{"compound": "pyrite-type FeF2", "method": "r2SCAN meta-GGA", "remark": "the magnetic order is undecided", "net magnetic moment [μB/formula unit]": 0.00}
{"compound": "lead magnesium iodide PbMg2I6", "space_group": "R-3", "method": "vdW-DF-cx", "M_tot per f.u. [Bohr magnetons]": 0.00}
{"compound": "GeNb9O9Br20F", "space_group": "Cm", "method": "r2SCAN meta-GGA", "magnetic moment [μB per formula unit]": 0.00}
{"compound": "YBiSe3", "space_group": "R3m", "method": "DFT (PBE)", "magnetic moment per formula unit [μB]": 0.00}
{"compound": "Si3CON2", "space_group": "Pmc21", "method": "r2SCAN meta-GGA", "net magnetic moment [μB per formula unit]": 0.00}
{"compound": "EuCO2Cl", "space_group": "C2/m", "method": "r2SCAN meta-GGA", "M_tot per f.u. [Bohr magnetons]": 7.0}
{"compound": "lithium telluride LiTe3", "space_group": "R-3m", "method": "optB86b-vdW", "net moment per formula unit [μB]": 0.00}
{"compound": "Na6LiScAl2Sn2O12", "space_group": "C2/m", "method": "r2SCAN meta-GGA", "total magnetic moment per formula unit [μB]": 0.00}
{"compound": "magnesium manganese iron nitride MgMnFe2N", "space_group": "P4/mmm", "method": "LAK", "remark": "doubtful: it relaxed to a cell whose proportions differ from the given one's by over 8%; another spin order may be lower", "total magnetic moment per formula unit [μB]": 8.40}
{"compound": "CuAl2-type FeGe2", "method": "r²SCAN-L", "remark": "other calculations of this phase find no net moment", "magnetic moment [μB per formula unit]": 1.22}
{"compound": "lithium iron molybdenum oxide Li2Fe2MoO5", "space_group": "Cm", "method": "r²SCAN+U", "net moment per formula unit [μB]": 0.00}
{"compound": "strontium magnesium oxide SrMgO2", "space_group": "P4/nmm", "method": "HSE06 hybrid DFT", "total spin moment [μB/formula unit]": 0.00}
{"compound": "ZrSiO4", "space_group": "I41/amd", "method": "DFT (PBE)", "total magnetic moment [μB/formula unit]": 0.00}
{"compound": "MgMn3SeSTe2", "space_group": "Pm", "method": "r2SCAN meta-GGA", "remark": "not the ground state", "magnetic moment [μB/formula unit]": 15.00}
{"compound": "WReS3Te", "space_group": "P3m1", "method": "vdW-DF2", "total spin moment per formula unit [μB]": 0.00}
{"compound": "Mo-Co-Au compound MoCo2Au2", "space_group": "P-3m1", "method": "rev-vdW-DF2", "remark": "another spin order may be lower", "total magnetic moment [μB per formula unit]": 1.74}